At the r²SCAN level, Co1 Pt1 Ti1 Zn1 in F-43m shows an imaginary dielectric function ε2 (interband only) at 0.5 eV of 50, an imaginary dielectric function ε2 (interband only) at 0.75 eV of 17, an imaginary dielectric function ε2 (interband only) at 1 eV of 18, an imaginary dielectric function ε2 (interband only) at 1.25 eV of 18, an imaginary dielectric function ε2 (interband only) at 1.5 eV of 19 and an imaginary dielectric function ε2 (interband only) at 2 eV of 26. According to GGA-PBEsol, Fe1 Pb1 Ru1 Zr1 in F-43m has an elastic modulus C44 of 88.53 GPa, a Poisson's ratio (Hill) of 0.300, an isotropic aggregate VP of 5.077 km s⁻¹, a transverse sound velocity vt of the polycrystalline aggregate of 2.712 km s⁻¹ and a Debye temperature from elastic constants of 356.6 K. According to r2SCAN, against HSE06's band edges, interstitial hydrogen (H_i) in lanthanum orthovanadate in P2_1/c has a donor level below the CBM of 1.37 eV, an acceptor ionization energy ΔEA from the valence band edge of 4.81 eV, a deepest defect transition level, from the nearer of the VBM and CBM of 1.37 eV and a formation energy of interstitial H⁺ with the Fermi level at the valence band maximum (H2 gas reference) of -2.34 eV. At the r²SCAN level, the 197Au Mössbauer spectrum of BaCa3Au in Pm-3m shows an Au quadrupole splitting of 0.00 mm/s. According to r²SCAN, La3 Rh2 Zn4 in C2/m has an imaginary dielectric function ε2 (interband only) at 3 eV of 13 and an imaginary dielectric function ε2 (interband only) at 5 eV of 5.3. According to r2SCAN+D3(BJ), the (0 1 0) facet of O7 Sc2 V2 in C2/m (13.3 Å film) has a largest single-site spin moment (m_max) of 0.830 μ_B. According to r²SCAN, the (0 0 1) facet of Dy2 Mo3 Si4 in P2_1/c (top layer a half-occupied layer of Mo, then Dy) has an E_surf of 2.20 J/m². At the r2SCAN with spin–orbit coupling level, n-type conduction in kesterite copper magnesium tin selenide (remark: The undoped crystal's own electrons and holes change the coefficient by 10 μV/K or more up to 10¹⁸ per cm³ at 600 K and up to 10¹⁹ at 900 K, and the second set's often at heavier doping and lower temperature too. Those values hang on the gap, and on giving electrons and holes the same relaxation time. r2SCAN usually makes a gap too narrow. HSE06 gives these bands a gap of 0.93 eV) shows a peak τ-scaled power factor σS²/τ at 300 K of 3.9 ×10¹⁰ W/(m K² s), a peak τ-scaled power factor σS²/τ at 600 K of 13 ×10¹⁰ W/(m K² s) and a peak τ-scaled power factor σS²/τ at 900 K of 23 ×10¹⁰ W/(m K² s). According to r²SCAN, Na1 Nd1 O8 S2 in P-1 (remark: 4f levels left out) has a hull distance of 0.0 meV per atom and a mass density of 3.89 g/cm³. As measured, Na1 Nd1 O8 S2 (P-1) has a density of 3.85 g/cm³ (pycnometry). At the r²SCAN level, Mn2 Nb1 Si1 in Fm-3m shows a spin polarisation at the Fermi level of 2 %. At the Boltzmann equation in PET-MAD, on a structure that the potential relaxed and DFT didn't level, Ga3 Li1 P4 Sn1 in P3m1 (temperature: 300) shows a directionally averaged lattice contribution to the thermal conductivity at 300 K (MLFF + BTE) of 12.97 W m-1 K-1, a lattice thermal conductivity along the most conductive direction at 300 K from the Boltzmann transport equation with a machine-learned potential of 17.97 W m-1 K-1, a phonon thermal conductivity κph in the direction where it is lowest, from the Boltzmann equation with an ML potential at 300 K of 2.96 W m-1 K-1, a κL,max/κL,min at 300 K (MLIP, BTE) of 6.06, a mean phonon thermal conductivity κph at 300 K for isotopically pure material (Boltzmann transport, machine-learned force field) of 13.75 W m-1 K-1 and a mode-averaged relative phonon linewidth ⟨Γ/ω⟩ (MLFF + BTE, 300 K) of 2.06 %. According to r2SCAN with spin–orbit coupling, n-type conduction in Sr(BrO3)2·H2O in C2/c has a Seebeck coefficient at 900 K and a carrier concentration of 1e+18 cm⁻³ of -748 μV/K, a Seebeck coefficient at 900 K and a carrier concentration of 1e+19 cm⁻³ of -550 μV/K, a Seebeck coefficient at 900 K and a carrier concentration of 1e+20 cm⁻³ of -352 μV/K and a Seebeck coefficient at 900 K and a carrier concentration of 1e+21 cm⁻³ of -158 μV/K.